Simulation summary

At the r2SCAN level, Cu5 In1 (No. 12) shows a unit-cell volume (12 atoms) of 156.8 Å³ and a volume per atom of 13.06 Å³. According to r2SCAN, Ga1 In1 O6 Pr2 (No. 148) has a volume of the unit cell (hexagonal axes, 30 atoms) of 382.5 Å³. According to PBEsol, Al1 Sn1 Ta1 (No. 74) has a volume of the unit cell (12 atoms) of 267.0 Å³. According to EAM (force field), Cu7 W1 (No. 225) has a unit-cell volume (Z = 4) of 392.6 Å³ and a volume per atom of 12.27 Å³. According to r2SCAN+rVV10, C<sub>8</sub>H<sub>13</sub>NO<sub>6</sub> (No. 4) has a unit-cell volume of 434.0 Å³, a number of formula units Z of 2 and a volume per atom of 7.750 Å³. At the PET-OMat-S (machine-learned potential) level, Ga1 La1 N5 Sc3 (No. 160) shows a cell volume (hexagonal axes) of 371.5 Å³ and a number of atoms in the cell of 30. According to r2SCAN+U+rVV10, Cr1 O7 Ru1 Sb1 (No. 63) has a unit cell volume (Z = 4) of 486.0 Å³. At the PBEsol level, Ag2 Al6 Ga1 (No. 12) shows a cell volume of 297.0 Å³ and a number of atoms in the cell of 18. At the r2SCAN level, In2Sn4Te (P-3m1) shows a cell volume V of 499.7 Å³, a number of atoms in the cell of 14 and a volume per atom of 35.69 Å³. According to r2SCAN, Nb2 Rh1 Ti1 (No. 99) has a volume of the conventional unit cell (Z = 1) of 65.88 Å³. According to N12, Na2CaMgAs2 (P-4m2) has a unit cell volume of 150.3 Å³ and a number of atoms in the cell of 6. At the r2SCAN level, TiO(SO<sub>4</sub>) (titanyl sulfate) (No. 15) shows a cell volume V of 673.1 Å³ and a number of atoms in the cell of 56. At the PBEsol level, K1 O6 Rb1 (No. 12) shows a unit cell volume of 270.9 Å³, a number of formula units Z of 2 and a volume per atom of 16.93 Å³. At the PET-OMAD-S (machine-learned potential) level, Li1 Mg1 Pt1 Sb1 (No. 216) shows a unit-cell volume of 269.5 Å³, a number of formula units Z of 4 and a volume per atom of 16.84 Å³. At the PBEsol level, As4 Se3 Te1 Ti2 Zr2 (No. 5) shows a unit-cell volume (24 atoms) of 461.1 Å³. According to r2SCAN, Al2 Mg1 Si2 (No. 164) has a cell volume V (5 atoms) of 95.00 Å³. At the PBE level, As1 Au2 O8 Sb1 (No. 5) shows a unit cell volume (24 atoms) of 428.8 Å³. According to r2SCAN, fluorite-type tin dioxide (No. 225) has a cell volume of 130.9 Å³ and a number of formula units Z of 4. According to r2SCAN, Ba1 O7 P2 Pd1 (No. 62) has a unit-cell volume of 642.4 Å³ and a number of atoms in the cell of 44. At the PET-OMat-S (machine-learned potential) level, CaAl2O4 (P21/m) shows a unit-cell volume of 149.1 Å³ and a number of atoms in the cell of 14. According to PBEsol, rock-salt tantalum carbide (No. 225) has a unit cell volume of 87.71 Å³ and a number of formula units Z of 4. According to PBEsol, Au1 Ca1 O2 (No. 12) has a unit cell volume (Z = 4) of 220.9 Å³ and a volume per atom of 13.81 Å³. According to PBEsol, InF<sub>3</sub> (indium fluoride) (No. 221) has a unit cell volume of 70.40 Å³ and a number of atoms in the cell of 4. According to r2SCAN+rVV10, Cr2Bi3 (P21/c) has a unit cell volume (Z = 16) of 2092 Å³. At the r2SCAN level, Hf2 Mn1 Zn3 (No. 194) shows a cell volume of 194.9 Å³ and a number of formula units Z of 2. At the r2SCAN+SOC level, Ca1 Ga3 Li1 Ru1 (No. 160) shows a volume of the conventional unit cell (hexagonal axes) of 315.3 Å³, a number of formula units Z of 3 and a volume per atom of 17.52 Å³. At the r2SCAN level, Al1 Mn2 V1 (No. 225) shows a conventional cell volume of 221.9 Å³ and a number of formula units Z of 4. At the PBEsol level, Be4 P3 Rb1 (No. 12) shows a conventional cell volume (Z = 2) of 254.6 Å³ and a volume per atom of 15.91 Å³. At the PBEsol level, Cs2CdGeO4 (I-4) shows a cell volume (16 atoms) of 307.2 Å³. At the r2SCAN level, Ge7 In1 Zr4 (No. 119) shows a unit cell volume of 448.6 Å³ and a number of formula units Z of 2. At the MACE-MPA-0 (machine-learned potential) level, Cu2 Ge1 P4 Sn1 (No. 82) shows a conventional cell volume of 328.0 Å³ and a number of formula units Z of 2. According to HSE06, In2 O6 Sn1 Zn1 (No. 73) has a unit cell volume (80 atoms) of 987.2 Å³.